Calculated properties

r²SCAN predicts that YFe2Al in Pmma, no. 51 has a lead of the best altermagnetic order over the best other of -273.3 meV per magnetic atom. r²SCAN predicts that Re6IrPd in P-6m2, no. 187 has a volume of 14.5 Å³/atom. GGA-PBEsol predicts that MgCu2HfTe4 in I-42m, no. 121 has a lowest optical phonon at the zone centre (negative if imaginary) of 38.36 cm⁻¹. r²SCAN gives the (001) face of Cs4K2Au in I4/mmm, no. 139 a work function of 1.89 eV. r2SCAN+U predicts that GdMnSbO6 in P312, no. 149 has an electron density of states mass of 12 m_e, an effective density of conduction states at 300 K of 1.1e+21 per cm³, a distance to the next conduction band of its spin of 0.05 eV, a hole mass of 3.4 m_e, a hole density of states mass of 3.3 m_e and an effective density of valence states at 300 K of 1.5e+20 per cm³. r2SCAN+rVV10 predicts that WTeSe in P-6m2, no. 187 has a nearest neighbours (W–Se) of 2.56 Å and a nearest neighbours (W–Te) of 2.70 Å. r²SCAN predicts that SrMgBiH in P4/nmm has a bulk modulus of 35 GPa. GGA-PBEsol gives Mg4RhCu in I422 (remark: without LO-TO splitting) a highest zone-center phonon of 289 cm-1. r²SCAN gives LaCeN2 in R-3m, no. 166 a formation energy of -1.62 eV/atom. r²SCAN predicts that ZnIn2GeN4 in Pc has a formation energy of -0.20 eV/atom. r2SCAN+rVV10 gives the (10-11) face of delafossite CuRhO2 a surface energy of 1.94 J/m2. rVV10 predicts that SnMo4S3Se7 in P3m1, no. 156 has a lowest optical phonon at the zone centre (negative if imaginary) of 15.57 cm⁻¹. HSE predicts that Pb2TeI2 in R-3m, no. 166 has a calculated band gap of 2.00 eV. r2SCAN+rVV10 gives Cs8HgTl4In6 in R3c (temperature: 300) a lattice thermal conductivity along c at 300 K by the Boltzmann equation in r2SCAN of 0.22 W/(m K). r2SCAN+SOC predicts that ScCu2Al3 in P6/mmm has a density of states within about 0.4 eV of the Fermi level of 0.277 states/eV per atom. r2SCAN+U gives K3AgPu2O9 in P-3m1, no. 164 a formation energy of -2.06 eV/atom. r²SCAN predicts that Mg3PdGa in Pm, no. 6 has a mean Bader charge (Mg) of 1.32 e, a mean Bader charge (Pd) of -2.63 e and a mean Bader charge (Ga) of -1.32 e. r²SCAN gives the (103) face of Sc6O5N in Pmmm, no. 47 a surface energy of 1.22 J/m2. r2SCAN+rVV10 gives tetragonal CsAuBr3 perovskite a mean on site force constant (Cs) of 16 N/m, a mean on site force constant (Au) of 164 N/m and a mean on site force constant (Br) of 65 N/m. r²SCAN predicts that ZrPd12Sn3 in P4/mmm, no. 123 has an electrons per atom (filled shells, Sn 5p) of 2.4 and a band centre from the Fermi level (filled shells, Sn 5p) of -4.42 eV. r2SCAN+rVV10 predicts that Rb3TaCl7 in P4/mbm has a field gradient Vzz (Ta) of 29.8 ×10²¹ V/m², a field gradient's asymmetry (Ta) of 0.08, a quadrupole coupling size (Ta) of 2286 MHz and a highest NQR line (Ta) of 490 MHz. r2SCAN+U predicts that MgNiGe2O6 in C2/c, no. 15 has a rms displacement along one axis at 298 K (Mg) of 0.081 Å, a rms displacement along one axis at 298 K (Ni) of 0.070 Å, a rms displacement along one axis at 298 K (Ge) of 0.067 Å and a rms displacement along one axis at 298 K (O) of 0.087 Å. HSE predicts that Ba3Y2MoO9 in C2/c, no. 15 has a calculated band gap of 3.38 eV. HSE06 + spin-orbit coupling predicts that CB electrons in CdGaSbSe in R3m, no. 160 has a highest power factor over relaxation time (with a coefficient of at least 100 microvolt per K, 600 K) of 2.8 ×10¹⁰ W/(m K² s).